Simulation summary

Compound & Space group & Method & Result & experimental value \\
\hline
CaLaMgAg & P4mm & r2SCAN meta-GGA & shear modulus 18.2 GPa; Young's modulus 46.7 GPa; Poisson ratio 0.28; density 4.49 g/cm³; hydrostatic bulk modulus 36.1 GPa; universal anisotropy index 1.1 & - \\
LaNiAl4Ge2 & R-3m & r2SCAN meta-GGA & shear modulus 58.7 GPa; Young's modulus 145 GPa; Poisson ratio 0.23; density 4.80 g/cm³; hydrostatic bulk modulus 90.1 GPa; universal anisotropy index 0.28 & - \\
Cr3Pt12Al & P4/mmm & r2SCAN meta-GGA & shear modulus 88.6 GPa; Young's modulus 237 GPa; Poisson ratio 0.34; density 17.7 g/cm³; hydrostatic bulk modulus 240 GPa; universal anisotropy index 0.21 & - \\
Rh6IrZn & P4/mmm & r2SCAN meta-GGA & shear modulus 138 GPa; Young's modulus 352 GPa; Poisson ratio 0.28; density 13.2 g/cm³; hydrostatic bulk modulus 264 GPa; universal anisotropy index 0.26 & - \\
LaHfB4 & P6/mmm & r2SCAN meta-GGA & shear modulus 176 GPa; Young's modulus 398 GPa; Poisson ratio 0.13; density 8.51 g/cm³; hydrostatic bulk modulus 180 GPa; universal anisotropy index 0.01 & - \\
ScSnO2 & R-3m & r2SCAN meta-GGA & shear modulus 57.9 GPa; Young's modulus 151 GPa; Poisson ratio 0.30; density 5.46 g/cm³; hydrostatic bulk modulus 127 GPa; universal anisotropy index 1.5 & - \\
Sc3Au2In2 & Cmmm & r2SCAN meta-GGA & shear modulus 36.8 GPa; Young's modulus 96.5 GPa; Poisson ratio 0.31; density 8.58 g/cm³; hydrostatic bulk modulus 83.7 GPa; universal anisotropy index 0.83 & - \\
Ir3Be2Si & P-3m1 & r2SCAN meta-GGA & shear modulus 150 GPa; Young's modulus 384 GPa & - \\
YNiP2 & I-4m2 & r2SCAN meta-GGA & shear modulus 85.9 GPa; Young's modulus 211 GPa; Poisson ratio 0.23; density 5.25 g/cm³; hydrostatic bulk modulus 128 GPa; universal anisotropy index 0.13 & - \\
La2Co2GeSi & P4mm & r2SCAN meta-GGA & shear modulus 33.5 GPa; Young's modulus 84.1 GPa; Poisson ratio 0.25; density 6.71 g/cm³; hydrostatic bulk modulus 53.7 GPa; universal anisotropy index 2.2 & - \\
Nb5Bi & Cmmm & r2SCAN meta-GGA & shear modulus 36.5 GPa; Young's modulus 102 GPa; Poisson ratio 0.40; density 9.80 g/cm³; hydrostatic bulk modulus 165 GPa; universal anisotropy index 6.7 & - \\
Y5Cr2C7 & Cmmm & r2SCAN meta-GGA & shear modulus 73.0 GPa; Young's modulus 183 GPa; Poisson ratio 0.25; density 5.31 g/cm³; hydrostatic bulk modulus 122 GPa; universal anisotropy index 1.1 & - \\
rubidium chromate (Rb2CrO4) & Pnma & r2SCAN meta-GGA & shear modulus 14.1 GPa; Young's modulus 36.2 GPa; Poisson ratio 0.28; density 3.68 g/cm³; hydrostatic bulk modulus 27.9 GPa; universal anisotropy index 0.16 & density = 3.518 g/cm³ (orthorhombic) \\
TaAlB & Cmcm & r2SCAN meta-GGA & shear modulus 139 GPa; Young's modulus 341 GPa & - \\
Zr4Al11Si & Pmmm & r2SCAN meta-GGA & shear modulus 87.0 GPa; Young's modulus 207 GPa; Poisson ratio 0.19; density 4.21 g/cm³; hydrostatic bulk modulus 112 GPa; universal anisotropy index 0.07 & - \\
gadolinium monotelluride (GdTe) & Fm-3m & r²SCAN+rVV10 & shear modulus 25.2 GPa; Young's modulus 67.0 GPa; Poisson ratio 0.33; density 7.97 g/cm³; hydrostatic bulk modulus 65.3 GPa; universal anisotropy index 8.6 & - \\
Ba3In2TeO9 & P-3m1 & r2SCAN meta-GGA & shear modulus 74.6 GPa; Young's modulus 188 GPa; Poisson ratio 0.26; density 6.96 g/cm³; hydrostatic bulk modulus 133 GPa; universal anisotropy index 0.04 & - \\
Cs4LaAc3S8 & R-3m & r²SCAN+rVV10 & shear modulus 21.1 GPa; Young's modulus 53.7 GPa; Poisson ratio 0.27; density 4.91 g/cm³; hydrostatic bulk modulus 39.2 GPa; universal anisotropy index 0.64 & - \\
RbBC7 & P-6m2 & r²SCAN+rVV10 & shear modulus 64 GPa; Young's modulus 161 GPa & - \\
Rb3Bi2(PO4)3 & Ia-3d & r2SCAN meta-GGA & shear modulus 39 GPa; Young's modulus 101 GPa & - \\
Sc6GaTe5 & C2/m & r²SCAN+rVV10 & shear modulus 39.9 GPa; Young's modulus 99.9 GPa; Poisson ratio 0.25; density 5.49 g/cm³; hydrostatic bulk modulus 66.9 GPa; universal anisotropy index 0.69 & - \\
BiNiO(AsO4) & P-1 & r²SCAN+U & shear modulus 40.9 GPa; Young's modulus 104 GPa; Poisson ratio 0.27; density 6.71 g/cm³; hydrostatic bulk modulus 73.1 GPa; universal anisotropy index 1.3 & - \\
SrPdGa6 & P4/mmm & r2SCAN meta-GGA & shear modulus 30.5 GPa; Young's modulus 80.3 GPa; Poisson ratio 0.31; density 6.56 g/cm³; hydrostatic bulk modulus 71.7 GPa; universal anisotropy index 0.15 & - \\
Y4AuZn2Al & R-3m & r2SCAN meta-GGA & shear modulus 37.3 GPa; Young's modulus 95.5 GPa; Poisson ratio 0.28; density 6.41 g/cm³; hydrostatic bulk modulus 72.3 GPa; universal anisotropy index 0.71 & - \\